DFT results

crystal; symmetry; functional; result
SrYIr4; No. 216; r2SCAN; "electric field gradient V_zz at Sr 0.00 ×10²¹ V/m²; electric field gradient V_zz at Y 0.00 ×10²¹ V/m²"
CaAgZn2F8; No. 119; r2SCAN; "electric field gradient V_zz at Ag -28.1 ×10²¹ V/m²; η_Q(Ag) 0.00; electric field gradient V_zz at Ca 4.39 ×10²¹ V/m²; η_Q(Ca) 0.00; abs(C_Q) for Ca 4.33 MHz; maximum calcium nuclear quadrupole resonance (NQR) frequency 0.928 MHz"
Lu3Co; No. 62; r2SCAN; "electric field gradient V_zz at Co -4.08 ×10²¹ V/m²; η_Q(Co) 0.97; abs(C_Q) for Co 41.4 MHz; maximum cobalt nuclear quadrupole resonance (NQR) frequency 7.98 MHz"
Hf5ZnSb3; P63/mcm; r2SCAN; "electric field gradient V_zz at Zn 0.45 ×10²¹ V/m²; η_Q(Zn) 0.00; abs(C_Q) for Zn 1.32 MHz; maximum zinc nuclear quadrupole resonance (NQR) frequency 0.396 MHz; electric field gradient V_zz at Sb -3.90 ×10²¹ V/m²; η_Q(Sb) 0.57"
KRhCdH6; P312; r2SCAN; "electric field gradient V_zz at Cd 20.0 ×10²¹ V/m²; η_Q(Cd) 0.00; electric field gradient V_zz at H 1.11 ×10²¹ V/m²; η_Q(H) 0.31; abs(C_Q) for H 0.077 MHz; maximum hydrogen nuclear quadrupole resonance (NQR) frequency 0.063 MHz"
Yb2Sn; P63/mmc; r2SCAN; "electric field gradient V_zz at Sn 2.20 ×10²¹ V/m²; η_Q(Sn) 0.00"
Fr2CuTaS4; No. 70; r2SCAN+rVV10; "electric field gradient V_zz at Ta -13.2 ×10²¹ V/m²; η_Q(Ta) 0.46; abs(C_Q) for Ta 1015 MHz; maximum tantalum nuclear quadrupole resonance (NQR) frequency 213 MHz; electric field gradient V_zz at S 3.92 ×10²¹ V/m²; η_Q(S) 0.37"
Ti2Ni3In2; No. 166; r2SCAN; "electric field gradient V_zz at Ti 4.17 ×10²¹ V/m²; η_Q(Ti) 0.00; abs(C_Q) for Ti 24.9 MHz; maximum titanium nuclear quadrupole resonance (NQR) frequency 5.34 MHz; electric field gradient V_zz at In -2.46 ×10²¹ V/m²; η_Q(In) 0.00"
HgHfGeO5; No. 15; r2SCAN; "electric field gradient V_zz at Ge 4.51 ×10²¹ V/m²; η_Q(Ge) 0.35"
RbFeOsP2; No. 119; r2SCAN; "electric field gradient V_zz at Rb -4.46 ×10²¹ V/m²; η_Q(Rb) 0.01; abs(C_Q) for Rb 14.4 MHz; maximum rubidium nuclear quadrupole resonance (NQR) frequency 7.20 MHz"
YRuPd2Ga4; No. 166; r2SCAN; "electric field gradient V_zz at Pd -0.96 ×10²¹ V/m²; η_Q(Pd) 0.00; abs(C_Q) for Pd 15.3 MHz; maximum palladium nuclear quadrupole resonance (NQR) frequency 4.59 MHz"
Sr2Ag3Sn4Ge; P-4m2; r2SCAN; "electric field gradient V_zz at Sr -1.86 ×10²¹ V/m²; η_Q(Sr) 0.89; abs(C_Q) for Sr 13.7 MHz; maximum strontium nuclear quadrupole resonance (NQR) frequency 2.13 MHz; electric field gradient V_zz at Ge -7.94 ×10²¹ V/m²; η_Q(Ge) 0.00"
Ti2NbCo3; No. 74; r2SCAN; "electric field gradient V_zz at Nb -0.65 ×10²¹ V/m²; η_Q(Nb) 0.07; abs(C_Q) for Nb 5.02 MHz; maximum niobium nuclear quadrupole resonance (NQR) frequency 0.836 MHz"
soddyite (U2SiO8·2H2O); -; r2SCAN; "electric field gradient V_zz at U 99.0 ×10²¹ V/m²; η_Q(U) 0.25; electric field gradient V_zz at H 3.69 ×10²¹ V/m²; η_Q(H) 0.12; abs(C_Q) for H 0.255 MHz; maximum hydrogen nuclear quadrupole resonance (NQR) frequency 0.199 MHz"
NaLiMoF6; No. 15; r2SCAN+U; "electric field gradient V_zz at Na -0.59 ×10²¹ V/m²; η_Q(Na) 0.23; abs(C_Q) for Na 1.47 MHz; maximum sodium nuclear quadrupole resonance (NQR) frequency 0.744 MHz; electric field gradient V_zz at Li 0.07 ×10²¹ V/m²; η_Q(Li) 0.83"
AuAsTe; No. 8; r2SCAN+rVV10; "electric field gradient V_zz at As 5.79 ×10²¹ V/m²; η_Q(As) 0.47; abs(C_Q) for As 43.5 MHz; maximum arsenic nuclear quadrupole resonance (NQR) frequency 22.5 MHz; electric field gradient V_zz at Te 16.9 ×10²¹ V/m²; η_Q(Te) 0.67"
Li3PaZr2Se6; No. 12; r2SCAN; "electric field gradient V_zz at Zr -1.75 ×10²¹ V/m²; η_Q(Zr) 0.33; abs(C_Q) for Zr 7.46 MHz; maximum zirconium nuclear quadrupole resonance (NQR) frequency 2.19 MHz"
Y3CoGa3; C2/m; r2SCAN; "electric field gradient V_zz at Co -3.18 ×10²¹ V/m²; η_Q(Co) 0.79; abs(C_Q) for Co 32.3 MHz; maximum cobalt nuclear quadrupole resonance (NQR) frequency 6.46 MHz"
Ag2TiTeO6; No. 146; r2SCAN; "electric field gradient V_zz at Ti 2.25 ×10²¹ V/m²; η_Q(Ti) 0.00; abs(C_Q) for Ti 13.5 MHz; maximum titanium nuclear quadrupole resonance (NQR) frequency 2.89 MHz; electric field gradient V_zz at Te 1.71 ×10²¹ V/m²; η_Q(Te) 0.00"
ordered TlTe0.5S1.5; No. 62; r2SCAN+rVV10; "electric field gradient V_zz at Tl -5.17 ×10²¹ V/m²; η_Q(Tl) 0.78; electric field gradient V_zz at Te -33.0 ×10²¹ V/m²; η_Q(Te) 0.03"
In4Ga5Sn; No. 129; r2SCAN; "electric field gradient V_zz at In 3.52 ×10²¹ V/m²; η_Q(In) 0.61; abs(C_Q) for In 65.7 MHz; maximum indium nuclear quadrupole resonance (NQR) frequency 10.6 MHz; electric field gradient V_zz at Sn 0.12 ×10²¹ V/m²; η_Q(Sn) 0.04"
Pt2InBi; P-6m2; r2SCAN; "electric field gradient V_zz at In 8.13 ×10²¹ V/m²; η_Q(In) 0.00; abs(C_Q) for In 152 MHz; maximum indium nuclear quadrupole resonance (NQR) frequency 25.3 MHz; electric field gradient V_zz at Bi 9.32 ×10²¹ V/m²; η_Q(Bi) 0.00"
K3AuTe; No. 63; r2SCAN+rVV10; "electric field gradient V_zz at Te -2.48 ×10²¹ V/m²; η_Q(Te) 0.29"
YNb2Co2; No. 139; r2SCAN; "electric field gradient V_zz at Co -4.14 ×10²¹ V/m²; η_Q(Co) 0.00; abs(C_Q) for Co 42.0 MHz; maximum cobalt nuclear quadrupole resonance (NQR) frequency 9.00 MHz"
Ta2V3Mo3; No. 71; r2SCAN; "electric field gradient V_zz at Ta 5.56 ×10²¹ V/m²; η_Q(Ta) 0.08; abs(C_Q) for Ta 426 MHz; maximum tantalum nuclear quadrupole resonance (NQR) frequency 91.3 MHz"
LaPtCuAl5; Imm2; r2SCAN; "electric field gradient V_zz at La 12.9 ×10²¹ V/m²; η_Q(La) 0.09; abs(C_Q) for La 64.1 MHz; maximum lanthanum nuclear quadrupole resonance (NQR) frequency 13.7 MHz; electric field gradient V_zz at Cu -0.65 ×10²¹ V/m²"
K3PtP2; No. 15; r2SCAN+rVV10; "electric field gradient V_zz at P -6.92 ×10²¹ V/m²; η_Q(P) 0.46"
C10H24Br2GeP2; C2/c; r2SCAN+rVV10; "electric field gradient V_zz at Ge -14.0 ×10²¹ V/m²; η_Q(Ge) 0.96; abs(C_Q) for Ge 66.5 MHz; maximum germanium nuclear quadrupole resonance (NQR) frequency 10.2 MHz; electric field gradient V_zz at P -3.72 ×10²¹ V/m²; η_Q(P) 0.32"
Ba2LaBiO6; R-3; r2SCAN; "electric field gradient V_zz at O 7.70 ×10²¹ V/m²; η_Q(O) 0.20; abs(C_Q) for O 4.77 MHz; maximum oxygen nuclear quadrupole resonance (NQR) frequency 1.42 MHz"
BaBi(SeO3)2Cl; No. 36; r2SCAN; "electric field gradient V_zz at Ba -7.73 ×10²¹ V/m²; η_Q(Ba) 0.63; abs(C_Q) for Ba 44.1 MHz; maximum barium nuclear quadrupole resonance (NQR) frequency 23.4 MHz; electric field gradient V_zz at Bi -12.4 ×10²¹ V/m²; η_Q(Bi) 0.61"
Mg2Zn; No. 140; r2SCAN; "electric field gradient V_zz at Mg 0.84 ×10²¹ V/m²; η_Q(Mg) 0.43; abs(C_Q) for Mg 4.04 MHz; maximum magnesium nuclear quadrupole resonance (NQR) frequency 1.17 MHz; electric field gradient V_zz at Zn -1.68 ×10²¹ V/m²; η_Q(Zn) 0.05"
ordered ScHf0.75Ti0.25N2; No. 166; r2SCAN; "electric field gradient V_zz at Hf 0.61 ×10²¹ V/m²; η_Q(Hf) 0.25; abs(C_Q) for Hf 49.9 MHz; maximum hafnium nuclear quadrupole resonance (NQR) frequency 10.6 MHz; electric field gradient V_zz at Ti -0.35 ×10²¹ V/m²; η_Q(Ti) 0.00"